Computed values

At the DFT-PBEsol level, CsCl-type CaHg (Pm-3m) shows a unit-cell volume (Z = 1) of 51.46 Å³. According to DFT-r2SCAN, orthorhombic Ir2HfSi (Cmcm) has a unit-cell volume (16 atoms) of 244.5 Å³.